Task: estimate the r2SCAN+rVV10 result for BaAgBiS3 (P21/m, no. 11).
Answer: rms displacement along one axis at 0 K (Ag) 0.050 Å, rms displacement along one axis at 0 K (Ba) 0.041 Å, rms displacement along one axis at 0 K (Bi) 0.037 Å and rms displacement along one axis at 0 K (S) 0.056 Å

Task: estimate the HSE06 hybrid DFT result for VNi2Se6 (C2/m).
Answer: magnetic moment 0.17 μB per atom

Task: estimate the SCAN+rVV10 result for a NaIrS2(11-20) slab (P-3m1, no. 164) (9.1 Å film).
Answer: surface ionization energy 4.68 eV

Task: estimate the r2SCAN meta-GGA result for Zr4TaZn5 (P4/mmm, no. 123).
Answer: electrons per atom (filled shells, Zr 4d) 3.5, band centre from the Fermi level (filled shells, Zr 4d) -1.79 eV, electrons per atom (filled shells, Ta 5d) 4.5, band centre from the Fermi level (filled shells, Ta 5d) -2.06 eV, electrons per atom (filled shells, Zn 3d) 9.9 and band centre from the Fermi level (filled shells, Zn 3d) -7.37 eV

Q: What does HSE06+D3 give for ZrPt2S6 (C2/m, no. 12) (-1.5% uniaxial strain along [010], other dimensions held)?
A: The calculated band gap is 1.84 eV.

Task: estimate the r2SCAN meta-GGA result for W2MoAl (Ama2, no. 40).
Answer: colour CIELAB (L*) 81, colour CIELAB (a*) -1, colour CIELAB (b*) 2 and colour CIELAB (C*) 2

Q: What does r2SCAN with HSE06 band edges give for a native zinc interstitial in thortveitite-type Zn2P2O7 (remark: further charges may be stable)?
A: The emission width at 300 K (hole capture at charge 0) is 0.77 eV.

Task: estimate the r2SCAN meta-GGA result for Hf2V4Zn3C3 (C2/c, no. 15).
Answer: states at the Fermi level 0.43 per eV per atom